We ran HISS on TiVC (R-3m) and found that its cell volume V (hexagonal axes, Z = 6) is 209.2 Å³.

We ran DFT-LDA on GeHgSe2 (R3m) and found that its cell volume V (hexagonal axes) is 294.5 Å³, its number of atoms in the cell is 12 and its volume per atom is 24.54 Å³.

We ran DFT (r2SCAN) on SnSiO₄ (#216) and found that its cell volume V is 531.1 Å³ and its number of formula units Z is 4.

We ran DFT (r2SCAN) on L10 NiFe (remark: not the ground state) and found that its cell volume V (Z = 1) is 22.34 Å³ and its volume per atom is 11.17 Å³.

We ran DFT (PBE) on Pb2SnTi3O9 (P4/mmm) and found that its cell volume V (Z = 1) is 186.5 Å³.

We ran DFT (r2SCAN) on Zr₃Au₂In (#123) and found that its cell volume V (6 atoms) is 122.1 Å³.

We ran PET-OMat-S (machine-learned potential) on W₄NiRhAl₆ (#164) and found that its cell volume V (Z = 1) is 171.6 Å³.

We ran DFT (PBEsol) on RaP₂O₆ (#162) and found that its cell volume V (9 atoms) is 109.2 Å³ and its volume per atom is 12.13 Å³.

When HfPt (#129) is calculated with MACE-MPA-0 (machine-learned potential), the cell volume V is 74.80 Å³, the number of atoms in the cell is 4 and the volume per atom is 18.70 Å³.

When LiUO₃ (#161) is calculated with DFT (PBEsol), the cell volume V (hexagonal axes, Z = 6) is 377.3 Å³.

We ran AM05 on BaCuAl2 (R-3m) and found that its cell volume V (hexagonal axes, Z = 3) is 288.7 Å³.

When SiC₃ (#115) is calculated with MEAM (force field), the cell volume V is 27.87 Å³ and the number of atoms in the cell is 4.

We ran DFT (r2SCAN) on Sc₂Be₃C₃ (#194) and found that its cell volume V (16 atoms) is 152.8 Å³.

When ZrTiFeNiSb₂ (#11) is calculated with r2SCAN+rVV10, the cell volume V (Z = 2) is 208.9 Å³.

We ran rev-vdW-DF2 on SnO (P213) and found that its cell volume V (8 atoms) is 145.4 Å³.

We ran DFT (PBE) on rock-salt CdS (Fm-3m) and found that its cell volume V (Z = 4) is 165.3 Å³.